Formula; Symmetry; Functional; Remark; Net magnetic moment [μB per formula unit]
CoFe2B2; No. 127; DFT (r2SCAN); -; 6.21
CdBaS2; No. 62; DFT (r2SCAN); -; 0.00
RbScS2; R-3m; hybrid DFT (HSE06); -; 0.00
ZrTiPbO2; Cmcm; LDA (VWN); another spin order may be lower; 0.71